Simulation summary

monoclinic SrTeF6 (P21/c, #14) | r2SCAN | ρ: 4.69 g cm⁻³ | energy above the convex hull of competing phases: 1 meV atom⁻¹ | atomisation energy per atom: 4.17 eV/atom
K3BAs2 (C2/c), electrons | r2SCAN with spin–orbit coupling | Seebeck coefficient at 300 K and a carrier concentration of 1e+18 cm⁻³: -551 uV/K | Seebeck coefficient at 300 K and a carrier concentration of 1e+19 cm⁻³: -355 uV/K | Seebeck coefficient at 300 K and a carrier concentration of 1e+20 cm⁻³: -175 uV/K | Seebeck coefficient at 300 K and a carrier concentration of 1e+21 cm⁻³: -55 uV/K
monoclinic Cs2GaAlTi2O8 (P21, #4) | r2SCAN | ρ: 3.75 g cm⁻³ | energy above the convex hull of competing phases: 1 meV atom⁻¹ | atomisation energy per atom: 5.70 eV/atom
monoclinic RbCl5 (Cm, #8) | r2SCAN+rVV10 | rigid-layer exfoliation energy: 13.3 meV/Å² | repeat distance per layer in the bulk: 7.44 Å | d_min (interlayer, atom to atom): 3.09 Å
monoclinic La4Bi2SbP (P2/m, #10), 121Sb Mössbauer spectrum | r2SCAN+rVV10 | Sb isomer shift δ (vs. InSb): 1.04 mm/s | quadrupole coupling eQV_zz at the Sb site: 0.44 mm/s | electric field gradient (EFG) Vzz at antimony nuclei: -0.99 ×10²¹ V/m² | electric field gradient asymmetry η at the antimony nucleus: 0.67
R-3m KPrTe2(0001) covered by Pm-3m LaZn(111) | r2SCAN+rVV10 (remark: this method failed a lab check: work of separation) | interfacial work of separation: 0.76 J m-2
orthorhombic LiMgFeO3 (Imm2, #44), [001] axis strained uniaxially by +0.75% | rigid-ion Morse (force field) | strain-induced change in total energy: 0.353 meV atom⁻¹ | uniaxial normal stress (compression negative): 1.734 GPa
tetragonal ordered AgBr0.5I0.5 (P42cm, #101) | rVV10 | volume: 31.5 Å³/atom
CaIrBO5 (P-1) | r2SCAN | net magnetic moment μ: 0.00 μB per atom
rhombohedral CaPd4Zn2Al (R-3m, #166) | r2SCAN | shear elastic modulus: 23.7 GPa | Young modulus: 64.7 GPa | lateral contraction ratio ν: 0.36 | ρ: 7.85 g cm⁻³ | K: 63.4 GPa | universal anisotropy factor AU: 5.1
cubic AgTeF6 (Fm-3m, #225) | PBEsol | Poisson's ratio νH in the Hill approximation: 0.385
Hf2Ge (I4/mcm) | HSE12s | mean density of states in a window of roughly ±0.4 eV centred on EF: 0.347 states/eV per atom
monoclinic Y4MgS7 (Cm, #8) | r2SCAN+rVV10 | ρ: 3.82 g cm⁻³ | energy above the convex hull of competing phases: 18 meV atom⁻¹ | atomisation energy per atom: 5.68 eV/atom
Cc Ga2S3(010) covered by Fm-3m Au(110) | r2SCAN+rVV10 | shortest interfacial contact distance: 2.37 Å
monoclinic Sr3AtO7 (Cm, #8) | HSE06 | computed VBM–CBM gap: 2.12 eV
orthorhombic FeCo2B (Pnma, #62), 300 K | r2SCAN | median phonon mean free path for heat conduction: 26 nm | median velocity of the phonons responsible for heat conduction: 3.3 km/s | median lifetime of heat-carrying phonons: 7.8 ps
La2Y2O (P4/mmm) | r2SCAN+rVV10 (remark: metallic, and in good metals electrons carry most of the heat) | κe at 300 K (Wiedemann–Franz, PBEsol): 9.7 W/m-K | Pugh's ratio B/G: 1.46 | speed of sound (longitudinal): 4.27 km/s | transverse elastic wave velocity vt: 2.55 km/s | average acoustic velocity: 2.82 km/s | TD: 282 K | glass limit of κ_lat: 0.59 W/m-K
orthorhombic Nb5Ga (Cmmm, #65) | r2SCAN | unscreened intraband plasma energy: 4.61 eV | minimum unscreened plasma energy over polarizations: 3.79 eV | lowest plasmon frequency: 20.90 eV | −Re(ε)/Im(ε) at a wavelength of 633 nm: 0.20 | solar absorptivity of the opaque material: 35 % | visible transmittance T_vis at a film thickness of 10 nm: 17 %
orthorhombic Mn2PuO6 (Pnnm, #58) | r2SCAN+U | formation energy relative to the convex hull: 171 meV atom⁻¹ | ρ: 6.76 g cm⁻³ | heat of formation with spin-orbit effects included: -2.328 eV/atom
orthorhombic Sr2NiSi3 (Pmm2, #25), neutral silicon-on-nickel antisite, 24-atom cell, chemical potentials of the pure elements | AM05 (remark: doubtful: it includes the strain energy of another functional's geometry) | ΔEf: 0.36 eV
FeCu2Al7 (P4/mnc) | r2SCAN | ε2^inter(0.5 eV): 69 | ε2^inter(0.75 eV): 43 | ε2^inter(1 eV): 36 | ε2^inter(1.25 eV): 34 | ε2^inter(1.5 eV): 31 | ε2^inter(2 eV): 37
orthorhombic Y3AlO6 (Cmc21, #36), yttrium self-interstitial | r2SCAN with HSE06 band edges | unpaired-electron count n_unp at a net charge of +3: 0.00 | unpaired-electron count n_unp at a net charge of +2: 1 | unpaired-electron count n_unp at a net charge of +1: 2 | unpaired-electron count n_unp at a net charge of 0: 1
In3Ga2Bi5 (R3m) | MVS | mean density of states in a window of roughly ±0.2 eV centred on EF: 0.031 states/eV per atom
Ba3V2Se8 (R-3m), holes | HSE06 with spin–orbit coupling | Seebeck coefficient at 900 K and a carrier concentration of 1e+18 cm⁻³: 618 uV/K | Seebeck coefficient at 900 K and a carrier concentration of 1e+19 cm⁻³: 421 uV/K | Seebeck coefficient at 900 K and a carrier concentration of 1e+20 cm⁻³: 233 uV/K | Seebeck coefficient at 900 K and a carrier concentration of 1e+21 cm⁻³: 111 uV/K